HgCr2Se4 (Fd-3m)
functional: AM05
total spin moment per formula unit: 5.99 μB

Ag1 C12 Hf16 S8 (R-3m, No. 166)
functional: DFT (r2SCAN)
magnetic moment: 0.00 μB per formula unit